DFT results

r2SCAN meta-GGA predicts that the (001) surface of EuCu (space group Pnma) (ending in Cu over Eu) has a workfunction of 2.64 eV.
r2SCAN meta-GGA predicts that cubic Mn2RuSi(100) (space group F-43m) (outermost layer MnRu, subsurface MnSi) has a workfunction of 4.21 eV.
r2SCAN meta-GGA gives the (10-10) surface of C40 TaSi2 (space group P6422) (ending in Ta over 2 Si) a workfunction of 3.78 eV. When TaSi2 (P6222) is measured, the work function is 4.71 eV (298 K).
DFT-LDA predicts that the (11-22) surface of AlB2-type TaB2 (space group P6/mmm) has a workfunction of 4.61 eV. When TaB2 (P6/mmm) is measured, the work function is 4.09 eV (298 K).
r2SCAN meta-GGA gives monoclinic Ti5NbC5(001) (space group C2/m) (outermost layer TiC, subsurface C) a workfunction of 3.81 eV.
r2SCAN meta-GGA predicts that pyrite cobalt disulfide(210) (outermost layer S, subsurface S and Co) has a workfunction of 5.37 eV.
r2SCAN meta-GGA gives orthorhombic Y4PtGa3(011) (space group Imm2) (outermost layer Ga, subsurface Ga, Y and Ga) a workfunction of 4.08 eV.
r2SCAN meta-GGA gives orthorhombic Zr2Se(010) (space group Pnnm) (outermost layer Zr, subsurface ZrSe) a workfunction of 3.84 eV.
r2SCAN meta-GGA gives the (0001) surface of Sc4PtAg2In (space group R-3m) (ending in Sc over Pt) a workfunction of 2.92 eV.
r2SCAN meta-GGA gives orthorhombic Ir4ZnB3(011) (space group Pmmm) (outermost layer Zn, subsurface Ir, B, Ir and B) a workfunction of 4.73 eV.
r2SCAN meta-GGA predicts that the (10-14) surface of Y4Rh9Ge5 (space group R-3m) (ending in half a plane of Y over Ge) has a workfunction of 4.40 eV.
r2SCAN meta-GGA predicts that orthorhombic ScFe4Si2(010) (space group Pnnm) has a workfunction of 3.76 eV.
r2SCAN meta-GGA predicts that inverse perovskite Sc3InC(111) (outermost layer a half layer of C, subsurface Sc3In) has a workfunction of 4.31 eV.
SG4 predicts that the (10-10) surface of YCuIn (space group P-62m) (12.9 Å film) has a workfunction of 3.21 eV.
r2SCAN meta-GGA gives monoclinic Rh3IrGe4(001) (space group Pm) (outermost layer Ge, subsurface Ir) a workfunction of 4.65 eV.
vdW-DF-C09 predicts that a (110) surface slab of Ca3Ga4Si2 (roughly 8 angstroms thick, using the ordered phase's crystallographic axes) has a workfunction of 3.79 eV.
r²SCAN+rVV10 predicts that the (021) surface of Ta2NiSe5 (space group Cmcm) (ending in Se over Se, Ta, Ni and Se) has a workfunction of 5.15 eV.
r2SCAN meta-GGA gives orthorhombic La2PtCuSn4(001) (space group Amm2) (outermost layer Sn, subsurface La) a workfunction of 4.67 eV.
r2SCAN meta-GGA gives orthorhombic Fe5Ga(001) (space group Cmmm) (outermost layer Fe2Ga, subsurface 3 Fe) a workfunction of 3.99 eV.
r2SCAN meta-GGA gives monoclinic Ir2Co5(001) (space group C2/m) (5.6 Å thick layer) a workfunction of 4.65 eV.
r2SCAN meta-GGA predicts that tetragonal Ta2FeB2(100) (space group P4/mbm) (outermost layer a half layer of Fe, subsurface B) has a workfunction of 4.39 eV.
r2SCAN meta-GGA predicts that orthorhombic Y5Ir2In4(110) (space group Pbam) (outermost layer a half layer of In, subsurface YIr) has a workfunction of 3.80 eV.
r2SCAN meta-GGA predicts that the (211) surface of PdPb2 (space group I4/mcm) (ending in Pd over Pb) has a workfunction of 4.01 eV.
r²SCAN+rVV10 predicts that the (001) surface of Eu4As2O (space group I4/mmm) (ending in Eu over As) has a workfunction of 2.09 eV.